Calculated properties

InSb3Te6 [R-3m, rhombohedral], temperature: 300, doping: 20; a constant relaxation time in r²SCAN with spin-orbit coupling; Seebeck coefficient with 10²⁰ electrons per cm³ at 300 K from the bands alone: -29 μV/K; Seebeck coefficient with 10²⁰ holes per cm³ at 300 K from the bands alone: 153 μV/K